When LiNiF4 (space group Cmm2) is calculated with r2SCAN+U, the unit-cell volume (Z = 6) is 368.6 Å³.